At the r²SCAN+U level, rhombohedral Ni2ZrSnO6 (R3, no. 146) shows a unit-cell volume (hexagonal axes) of 336.3 Å³, a number of atoms in the cell of 30 and a volume per atom of 11.21 Å³.
According to r²SCAN, orthorhombic NaTlAg2Cl4 (Pmmm, no. 47) has a conventional cell volume (8 atoms) of 194.2 Å³.
At the SevenNet-l3i5 (machine-learned potential) level, trigonal MgZnSe2 (P3m1, no. 156) shows a unit cell volume of 101.7 Å³, a number of formula units Z of 1 and a volume per atom of 25.44 Å³.
According to r²SCAN+rVV10, cubic Na2TlBi (Fm-3m, no. 225) has a unit cell volume of 436.5 Å³ and a number of formula units Z of 4.
According to PBEsol, orthorhombic RbKZnGe (Amm2, no. 38) has a unit cell volume of 511.5 Å³ and a number of atoms in the cell of 16.
According to WC, YAg3P (P4mm) has a cell volume V (Z = 1) of 96.24 Å³.
At the r²SCAN level, tetragonal TaW4Pb (P4/nmm, no. 129) shows a volume of the unit cell of 222.6 Å³ and a number of formula units Z of 2.
At the LDA level, tetragonal ordered Mg0.5Zn0.5O (P-4m2, no. 115) shows a cell volume V of 46.24 Å³, a number of atoms in the cell of 4 and a volume per atom of 11.56 Å³.
According to BEEF-vdW, rhombohedral SrPd4O8 (R-3m, no. 166) has a unit cell volume (hexagonal axes, 39 atoms) of 612.3 Å³.
At the r²SCAN+rVV10 level, orthorhombic Sn2(BF4)F3 (Pnma, no. 62) shows a unit cell volume (Z = 4) of 610.0 Å³.
According to HSE06, rhombohedral RbNCO (R3m, no. 160) has a unit cell volume (hexagonal axes, 12 atoms) of 281.7 Å³ and a volume per atom of 23.47 Å³.
According to r²SCAN+rVV10, monoclinic RbLiUSe3 (P21/m, no. 11) has a unit cell volume of 355.8 Å³ and a number of atoms in the cell of 12.
According to PBE, Cr5Pd15C (P4/mmm) has a cell volume V (21 atoms) of 310.8 Å³ and a volume per atom of 14.80 Å³.
At the r²SCAN level, rhombohedral Cd2Mg5S4Se3 (R3m, no. 160) shows a unit cell volume (hexagonal axes) of 1045 Å³ and a number of formula units Z of 3.
According to r²SCAN+rVV10, W2MoSe4S2 (P3m1) has a cell volume V (Z = 1) of 183.2 Å³ and a volume per atom of 20.36 Å³.
At the PBEsol level, cubic ordered RbMg0.5Cd0.5F3 (Fm-3m, no. 225) shows a unit-cell volume (40 atoms) of 603.1 Å³.
At the PBEsol level, monoclinic Zr4Cd (C2/m, no. 12) shows a conventional cell volume (Z = 2) of 218.6 Å³.
According to r²SCAN, BaPd(IO3)4 (P1) has a conventional cell volume of 304.2 Å³, a number of formula units Z of 1 and a volume per atom of 16.90 Å³.
According to r²SCAN, monoclinic Ti2TaNbC4 (P2/m, no. 10) has a unit cell volume of 85.44 Å³ and a number of formula units Z of 1.
According to PBEsol, tetragonal ordered BeS0.5Se0.5 (P-4m2, no. 115) has a volume of the unit cell (4 atoms) of 61.85 Å³.
According to PET-MAD-S 1.6+D3(BJ) (machine-learned potential), monoclinic ordered In0.5Ga0.5S0.125Se0.875 (Pm, no. 6) has a volume of the unit cell of 421.4 Å³ and a number of atoms in the cell of 16.
At the r²SCAN level, orthorhombic USc2Ti2Pt5 (Cmcm, no. 63) shows a unit-cell volume of 736.0 Å³ and a number of formula units Z of 4.
According to PBEsol, orthorhombic YPd (Cmcm, no. 63) has a cell volume V (8 atoms) of 172.6 Å³ and a volume per atom of 21.57 Å³.
At the PBE+U level, stishovite (SiO2) shows a cell volume V of 48.20 Å³ and a number of atoms in the cell of 6.
According to LDA, tetragonal TiSiS4 (P-4m2, no. 115) has a cell volume V (Z = 1) of 123.3 Å³.
At the r²SCAN+U level, tetragonal ZnNiO2 (P4/mmm, no. 123) shows a unit-cell volume (4 atoms) of 37.72 Å³.
At the PBE level, hexagonal Zr3MoN4 (P-6m2, no. 187) shows a unit cell volume of 92.42 Å³, a number of atoms in the cell of 8 and a volume per atom of 11.55 Å³.
According to r²SCAN, tetragonal Sr2ZnGe2OSe6 (P-421m, no. 113) has a unit cell volume (Z = 2) of 626.9 Å³.
According to PBEsol, rhombohedral InScO3 (R-3, no. 148) has a volume of the conventional unit cell (hexagonal axes) of 365.3 Å³ and a number of formula units Z of 6.
According to r²SCAN+rVV10, BaSbF5 (Pbcm) has a unit cell volume (28 atoms) of 474.6 Å³ and a volume per atom of 16.95 Å³.
According to PET-OMat-S (machine-learned potential), beta-MoSi2 (P6222) has a unit cell volume (9 atoms) of 121.8 Å³ and a volume per atom of 13.53 Å³.
At the LDA level, hexagonal K5SeCl3 (P-62m, no. 189) shows a volume of the unit cell (9 atoms) of 363.0 Å³.